Simulation summary

MgCu2-type Al₂Sr by r²SCAN => ρ(300 K) 17.0 μΩ cm
ordered Hf₀.₇₅Zr₀.₂₅N (Pmm2), at the lattice parameters of Hf₃TiN₄ by r²SCAN => ρ(300 K) 15.5 μΩ cm
Cu₂Sb (P4/nmm) by r²SCAN => ρ(300 K) 9.4 μΩ cm
Rh₂Ru₄WTa (P4/mmm) by r²SCAN => ρ(300 K) 13.4 μΩ cm
RhMnSb (F4̄3m) by GGA-PBEsol => ρ(300 K) 25.0 μΩ cm
SnAgRh₂ (Fm3̄m) by r²SCAN => ρ(300 K) 5.4 μΩ cm
Fe₃Si (Fm3̄m) by GGA-PBEsol => ρ(300 K) 26.0 μΩ cm [observed: resistivity 130 μΩ cm (298 K)]
ZrCo2Si2 (I4/mmm) by r²SCAN => ρ(300 K) 12.0 μΩ cm
CrPdPt2 (P4/mmm) by GGA-PBEsol => ρ(300 K) 17.0 μΩ cm
AuCa (Cmcm) by r²SCAN => ρ(300 K) 15.0 μΩ cm
AlZnMo₄C₂ (P6̄m2) by r²SCAN => ρ(300 K) 18.8 μΩ cm
Pt₂K₂Ge (Immm) by GGA-PBEsol => ρ(300 K) 25.4 μΩ cm